When Ti$_{4}$VMn (space group C2/m) is calculated with r²SCAN, the mean sphere-integrated spin moment per V atom is 1.51 μB and the mean sphere-integrated spin moment per Mn atom is 3.34 μB.
When Ti$_{6}$MoCo (space group I4/mmm) is calculated with r²SCAN (remark: With all its spins parallel, the crystal lies 18 meV per spin above this order in r2SCAN, which is far more than in the model. So its spins don't follow the model, and none of these values can be relied on), the mean sphere-integrated spin moment per Co atom is 1.24 μB.